Compound; Symmetry; Case; Functional; Remark; Result
(0001)-oriented Au₆GeBi₂ surface; P3̄m1; 5.8 Å thin film; HSE03; -; workfunction 4.77 eV
Sn₂Sc₂Y₂N; I4/mmm; -; r2SCAN; -; electronic density of states at the Fermi level N(EF) 0.55 per eV per atom
NbSc₄N₅; Immm; -; r2SCAN; -; "reflectivity at 450 nm 15 %; reflectivity at 550 nm 22 %; reflectivity at 633 nm 41 %; reflectivity at 650 nm 44 %"
Co₂P₃O₁₀; P2₁/m; -; r2SCAN+U; -; "avg. Bader charge (Co) 1.69 e; avg. Bader charge (P) 3.89 e; avg. Bader charge (O) -1.51 e"
Nd₂LiHO₃; Immm; -; r2SCAN; -; "elastic stiffness C11 305 GPa; elastic stiffness C12 46.8 GPa; elastic stiffness C13 89.3 GPa; elastic stiffness C22 278 GPa; elastic stiffness C23 84.3 GPa; elastic stiffness C33 294 GPa"
Cr₂AlC(0001) [P6₃/mmc] grown on Ti₅Se₄(110) [I4/m], lattice match 2; -; -; r2SCAN+rVV10; -; "work of interfacial separation 2.45 J/m^2; shortest interatomic distance across the interface 2.30 Å; contact potential difference Φ(Cr₂AlC) − Φ(Ti₅Se₄) 1.06 eV"
ordered InSe₀.₅S₀.₅; P2/m; -; GW (G₀W₀@r2SCAN); -; theoretical electronic band gap 2.21 eV
ordered Rb₀.₅K₀.₅BiS₂; C2; -; r2SCAN+rVV10 shifted to the HSE06 gap; -; "static refractive index n(0) 2.43; electronic dielectric constant 5.89; 589 nm refractive index 2.68; static electronic birefringence 0.394; Δn at 589 nm 0.529; photon energy at which the direct absorption coefficient reaches 1 μm⁻¹ 2.44 eV"
PtTe–ML TiS₃ interface; -; -; r2SCAN+rVV10; -; "unrelaxed work of separation W_sep 0.369 J/m^2; interlayer distance 3.24 Å; WF of the contact 4.78 eV; VL shift on addition of the two-dimensional layer 0.281 eV"
AlNi₈Ge₂; C2/m; -; r2SCAN; -; "number of electrons in occupied 3d states per Ni atom 8.9; Ni 3d-band center vs. EF (occupied states) -1.95 eV; number of electrons in occupied 3p states per Al atom 2.5; Al 3p-band center vs. EF (occupied states) -4.08 eV; number of electrons in occupied 4s states per Ge atom 1.5; Ge 4s-band center vs. EF (occupied states) -9.91 eV"
Bi₈Zn₃La₄; I4̄2m; -; r2SCAN+rVV10; -; average volume per atom 29.1 Å^3/atom
PrCeLi₂O₂Te₂; P4mm; -; r2SCAN; -; "mn* parallel to the (001) plane 9.1 m₀; electron effective mass along c 12 m₀"
PtPd₁₄Se; Amm2; -; r2SCAN; -; "number of electrons in occupied 4d states per Pd atom 9.3; Pd 4d-band center vs. EF (occupied states) -2.53 eV; number of electrons in occupied 5d states per Pt atom 9.0; Pt 5d-band center vs. EF (occupied states) -2.91 eV; number of electrons in occupied 4p states per Se atom 4.0; Se 4p-band center vs. EF (occupied states) -5.69 eV"
RuTaPb₂O₆; R3̄; Pb-site Bi, 1 of 6 replaced; r2SCAN; -; "mean density of states in a window of roughly ±0.4 eV centred on EF 0.296 states/eV per atom; spin polarisation in the vicinity of the Fermi level -74.89 %; M_tot per cell 2 Bohr magnetons; largest local magnetic moment (spin contribution) 0.531 Bohr magnetons"
Ba2BiSbO6; R-3; -; LDA; -; enthalpy of formation -2.44 eV per atom
CoLaC₂; P4₁; -; r2SCAN; -; elastic stiffness C16 1.1 GPa
InMn; P4/mmm; -; r2SCAN; -; net magnetization 0.00 μB/atom
CdAsS₂Br; C2/m; -; r2SCAN+D4; without LO-TO splitting; highest-frequency Γ mode without LO–TO splitting 366 1/cm
Sn₅In₂; Immm; -; r2SCAN; -; "hyperbolic window width 0.00 eV; avg. Im ε_inter for λ from 800 to 2500 nm 77"
CrPSeS3; C2/m; -; r2SCAN+rVV10; -; bulk modulus K 31 GPa
Mg₂CaSb₂; P3̄m1; under biaxial strain of +2% in the (0001) plane; HSE06@PBE; -; theoretical electronic band gap 1.10 eV
UAuI₆; C2/m; -; HSE06; -; theoretical direct band gap 1.19 eV
C₄H₄CdCl₂N₆; C2/c; -; r2SCAN; -; non-SOC r2SCAN band gap 4.45 eV
rutile SnO₂; -; -; PET-OMat-S (machine-learned potential); -; wavenumber of the lowest-lying optical phonon at the Brillouin zone centre (negative if imaginary) -56.72 1/cm